[r2SCAN] CaLa2Ni6 (P-3m1), He interstitial: He–host binding energy for a single guest atom = -2.51 eV, ΔV on adding one He atom = 8.6 Å³, change in total magnetic moment of the cell on adding one He atom = 0.00 μ_B
[r2SCAN] Mg3NbRh4 (Pmmm), He interstitial (remark: in a cell of 16 atoms): He–host binding energy for a single guest atom = -3.43 eV, ΔV on adding one He atom = 9.5 Å³